Simulation summary

K₂PtI₂Br₄ (I4/mmm, No. 139); HSE; computed bandgap energy: 1.41 eV
ClF (P2₁/c, No. 14); HSE; computed bandgap energy: 3.71 eV